DFT-r2SCAN run on ErCuSb2 (P4/nmm) finished: average volume of erbium atoms by Bader partitioning = 16.7 Å3, average volume of copper atoms by Bader partitioning = 14.9 Å3, average volume of antimony atoms by Bader partitioning = 28.9 Å3